First-principles data

r2SCAN predicts that a (001) slab of lanthanum gold aluminum silicide (La<sub>2</sub>Au<sub>5</sub>Al<sub>8</sub>Si<sub>2</sub>) (#65) (top layer Au<sub>3</sub>Al<sub>4</sub>Si<sub>2</sub>, then La<sub>2</sub>Au<sub>2</sub>Al<sub>4</sub>) has a work function of 4.85 eV. Experiment gives Gd(IO3)3 (P21/c) a density of 5.7 g/cm³ (single crystal). r2SCAN predicts that gadolinium iodate (Gd(IO<sub>3</sub>)<sub>3</sub>) (#14) has a shear modulus of 19.9 GPa, a Young's modulus of 50.0 GPa, a Poisson ratio of 0.26, a density of 5.56 g/cm³, a hydrostatic bulk modulus of 33.1 GPa and a universal anisotropy index of 0.80.